P-type conduction in Mg2Cu3SbO6 (R-3c) was studied in r2SCAN + spin-orbit coupling (remark: The undoped crystal's own electrons and holes change the coefficient by 10 μV/K or more up to 10¹⁸ per cm³ at 900 K, and the second set's often at heavier doping and lower temperature too. Those values hang on the gap, and on giving electrons and holes the same relaxation time. r2SCAN usually makes a gap too narrow. HSE06 gives these bands a gap of 2.50 eV), where its Seebeck coefficient at 600 K (doping 1e+18 per cm³) equals 873 μV/K, its Seebeck coefficient at 600 K (doping 1e+19 per cm³) equals 675 μV/K, its Seebeck coefficient at 600 K (doping 1e+20 per cm³) equals 476 μV/K and its Seebeck coefficient at 600 K (doping 1e+21 per cm³) equals 277 μV/K. Within HSE06 + spin-orbit coupling, conduction-band electrons in potassium copper zirconium sulfide KCuZrS3 (Cmcm) is found to have a Seebeck coefficient at 600 K (doping 1e+18 per cm³) of -689 μV/K, a Seebeck coefficient at 600 K (doping 1e+19 per cm³) of -491 μV/K, a Seebeck coefficient at 600 K (doping 1e+20 per cm³) of -294 μV/K and a Seebeck coefficient at 600 K (doping 1e+21 per cm³) of -104 μV/K. Within r2SCAN + spin-orbit coupling, conduction-band electrons in Cu3Ag3P2S8 (P1) is found to have a Seebeck coefficient at 600 K (doping 1e+18 per cm³) of -420 μV/K, a Seebeck coefficient at 600 K (doping 1e+19 per cm³) of -232 μV/K, a Seebeck coefficient at 600 K (doping 1e+20 per cm³) of -109 μV/K and a Seebeck coefficient at 600 K (doping 1e+21 per cm³) of -80 μV/K. Within HSE06 + spin-orbit coupling, conduction-band electrons in tin selenide Sn5Se7 (C2/m) is found to have a Seebeck coefficient at 600 K (doping 1e+21 per cm³) of -31 μV/K. Holes in ScGa7N8 (Cm) was studied in r2SCAN + spin-orbit coupling, where its Seebeck coefficient at 600 K (doping 1e+18 per cm³) equals 760 μV/K, its Seebeck coefficient at 600 K (doping 1e+19 per cm³) equals 562 μV/K, its Seebeck coefficient at 600 K (doping 1e+20 per cm³) equals 366 μV/K and its Seebeck coefficient at 600 K (doping 1e+21 per cm³) equals 182 μV/K. Within HSE06 + spin-orbit coupling, electrons in BaNb2O3(PO4)2 (R-3m) is found to have a Seebeck coefficient at 600 K (doping 1e+18 per cm³) of -689 μV/K, a Seebeck coefficient at 600 K (doping 1e+19 per cm³) of -492 μV/K, a Seebeck coefficient at 600 K (doping 1e+20 per cm³) of -309 μV/K and a Seebeck coefficient at 600 K (doping 1e+21 per cm³) of -180 μV/K. P-type conduction in thallium silver iodide TlAgI2 (I4/mcm) was studied in HSE06 + spin-orbit coupling, where its Seebeck coefficient at 600 K (doping 1e+18 per cm³) equals 540 μV/K, its Seebeck coefficient at 600 K (doping 1e+19 per cm³) equals 345 μV/K, its Seebeck coefficient at 600 K (doping 1e+20 per cm³) equals 178 μV/K and its Seebeck coefficient at 600 K (doping 1e+21 per cm³) equals 101 μV/K. P-type conduction in ZrIrBi intermetallic (F-43m) was studied in HSE06 + spin-orbit coupling, where its Seebeck coefficient at 600 K (doping 1e+18 per cm³) equals 580 μV/K, its Seebeck coefficient at 600 K (doping 1e+19 per cm³) equals 384 μV/K, its Seebeck coefficient at 600 K (doping 1e+20 per cm³) equals 200 μV/K and its Seebeck coefficient at 600 K (doping 1e+21 per cm³) equals 92 μV/K.